[r2SCAN+rVV10] C₁₂H₁₅Cl₃NO₅P (P2₁, #4): cell volume per atom = 10 Å3/atom
[PBEsol] Ba2AgAuSb2 (Pc), +1% uniaxial strain along [100], other dimensions held: lowest optical phonon frequency at Γ (imaginary shown as negative) = 42.71 1/cm
[HSE06 + SOC] TiCa₆O₈ (Fm3̄m, #225), electron carriers: peak τ-scaled power factor σS²/τ at 300 K = 14 ×10¹⁰ W/(m K² s), peak τ-scaled power factor σS²/τ at 600 K = 29 ×10¹⁰ W/(m K² s), peak τ-scaled power factor σS²/τ at 900 K = 33 ×10¹⁰ W/(m K² s)
[r2SCAN] WRh₃/AlGaN₂(0001) Schottky junction: areal energy density of the interface = 1.42 J/m2
[r2SCAN+U+rVV10] Cs3NaCr2Br9 (P-3m1): E_hull = 28 meV atom⁻¹, mass density = 4.47 g/cm³
[r2SCAN+rVV10] GeTeSe glass (atomic ratio Ge:Te:Se = 15:35:50) (remark: a learned potential made the glass): average Born effective charge of Ge = 2.54 e, average Born effective charge of Se = -1.10 e, average Born effective charge of Te = 0.49 e
[r2SCAN] Au₂La₃Ge₂ (C2/m, #12): absorption cross section per unit volume of a small sphere in water from 400 to 700 nm = 18 μm²/μm³, absorption cross section per unit volume of a small sphere in water from 700 to 1350 nm = 6.8 μm²/μm³
[LDA] Pt₂Ta (I4/mmm, #139): lowest optical phonon frequency at Γ (imaginary shown as negative) = 112.1 1/cm